Mg$_4$Sc$_5$Ni (P4/mmm) | r²SCAN | volume of the conventional unit cell (10 atoms) 218.6 Å³
rutile TiO$_2$ (P4$_2$/mnm) | r2SCANh | volume of the conventional unit cell (Z = 2) 61.86 Å³
GaGeTe$_3$ (P$\bar{3}$1m) | rev-vdW-DF2 | volume of the conventional unit cell 299.6 Å³ | number of atoms in the cell 10
MgZnO$_2$ (P$\bar{4}$m2) | SevenNet-l3i5 (machine-learned potential) | volume of the conventional unit cell 98.63 Å³ | number of atoms in the cell 8
InCuFe2S4 (I-42m) | GGA-PBEsol | volume of the conventional unit cell (Z = 2) 301.9 Å³ | volume per atom 18.87 Å³
CoZrH$_3$ (Cmcm) | rev-vdW-DF2 | volume of the conventional unit cell (Z = 4) 155.9 Å³
TlPbLaF$_6$ (P$\bar{6}$) | r²SCAN | volume of the conventional unit cell 145.8 Å³ | number of formula units Z 1
NiB (Pnma) | optPBE-vdW | volume of the conventional unit cell 65.88 Å³ | number of atoms in the cell 8
Al$_5$N$_2$As$_3$ (R3m) | GAM | volume of the conventional unit cell (hexagonal axes, Z = 3) 543.9 Å³
Hf$_2$PdN (R$\bar{3}$m) | PET-OMat-S (machine-learned potential) | volume of the conventional unit cell (hexagonal axes) 184.7 Å³ | number of formula units Z 3
In2ZrF6 (P-3m1) | r²SCAN | volume of the conventional unit cell 191.2 Å³ | number of atoms in the cell 9
CsAg$_2$VSe$_3$S (Ama2) | r²SCAN | volume of the conventional unit cell 957.8 Å³ | number of atoms in the cell 32 | volume per atom 29.93 Å³